cubic ScRuRhIn (F-43m); DFT (r2SCAN); lightness in the CIE L*a*b* color space 72; redness (a*) 4; b* value 2; chroma in the CIE L*a*b* colour space 5
Y4CoGa3 (Pmm2); DFT (r2SCAN); n(Ga 4p) per atom summed over filled states 2.5; Ga 4p-band center vs. EF (occupied states) -1.85 eV
hexagonal Ba2La3Si3O12F (P63/m), mobile holes (h⁺); r2SCAN + SOC (remark: The holes are so heavy that they may hop rather than move in bands, which the calculation assumes); thermopower S with 1e+18 carriers/cm³ at 600 K 754 uV/K; thermopower S with 1e+19 carriers/cm³ at 600 K 556 uV/K; thermopower S with 1e+20 carriers/cm³ at 600 K 359 uV/K; thermopower S with 1e+21 carriers/cm³ at 600 K 174 uV/K
monoclinic C8H22I4N2Pb (P21/c); DFT (r2SCAN); Eg (r2SCAN, no SOC) 2.54 eV
Ge (110) on a SiGe (110) substrate, fit 2; hybrid DFT (HSE06) (remark: this method missed its lab check); valence band lineup (Ge measured from SiGe) 0.33 eV; conduction band lineup (Ge measured from SiGe) 0.02 eV
Ca2Cu3O5 (Immm); DFT (r2SCAN); effective mass of electrons along the crystallographic b axis 0.96 m0; me* along a 9.6 m0; effective electron mass in the c direction 13 m0
monoclinic SnSeS4 (P2/m); BEEF-vdW; lowest Γ-point phonon frequency excluding acoustic modes (imaginary reported as negative) -93.10 cm⁻¹
PbBiO2F (P21/m), +0.75% uniaxial strain along [001]; DFT-PBEsol; lowest Γ-point phonon frequency excluding acoustic modes (imaginary reported as negative) 57.29 cm⁻¹; mean electronic dielectric constant ε∞ 5.068; directionally averaged long-wavelength refractive index 2.251
orthorhombic Ru5AuGa6 (Immm); DFT (r2SCAN); absorptive part of the interband relative permittivity at 3 eV 13; absorptive part of the interband relative permittivity at 5 eV 7.6
monoclinic ZnBeTe2 (Cm); r2SCAN and r2SCAN+rVV10; static dielectric constant 9.3
orthorhombic TmPdAl (Pnma); DFT (r2SCAN); unscreened free-electron (Drude) plasma energy 3.83 eV; smallest principal value of unscreened ħω_p 3.00 eV; lowest-energy plasmon 14.57 eV; −ε′/ε″ (633 nm) 0.22; solar absorptance of an opaque sample 39 %; visible light transmittance of a 10 nm film 24 %
LaMnN3 (P-1); DFT (r2SCAN); bulk/shear modulus ratio 2.27; longitudinal wave speed cL 5.29 km s⁻¹; transverse acoustic velocity 2.79 km s⁻¹; vm 3.12 km s⁻¹; θD 389 K; minimal lattice thermal conductivity (k_min) 1.1 W/mK